Crystal	Symmetry	System	Theory	Remark	Result
Re(0001) on TiO2(101) (anatase structure)	-	-	r²SCAN+rVV10	-	interfacial separation 1.86 Å
Ga3Zn4PtSr2	P-4m2, no. 115	-	DFT-r2SCAN	-	imaginary dielectric function ε_2 (interband only) at 3 eV 8.2; imaginary dielectric function ε_2 (interband only) at 5 eV 5.2
crystalline Pt on amorphous Al2O3 with 7 O/nm² between them	-	-	DFT-r2SCAN	a learned potential made the glass	Φ_m of the separated electrode 6.458 eV; rigid work of separation 1.352 J/m^2
SnHg2SiAs4(100) surface	I-4, no. 82	15.0 Å thick	DFT-r2SCAN	-	computed E_g 0.65 eV
RhScGe(11-21) surface	P-62m, no. 189	2 Ge termination above 2 Sc and, on the other side, RhGe termination above Sc	DFT-r2SCAN	-	average surface energy of the two slab faces 1.60 J/m^2; tensile surface stress averaged over both faces and all in-plane directions 1.4 N/m
Sn4Sb3Se	Cmmm, no. 65	-	r²SCAN+rVV10	-	DOS at the Fermi level (SOC included) 0.36 per eV per atom
NiCu2Sn4	C2/m	-	DFT-r2SCAN	-	C46 9.2 GPa
NaKTe	Pnma, no. 62	substitutional Sr impurity at the K site, at the defect's most favorable μ limit	r²SCAN+rVV10 with HSE06 band edges	further charges may be stable	E_form at the VBM (q = +1) -1.92 eV; E_form at the VBM (q = 0) 0.92 eV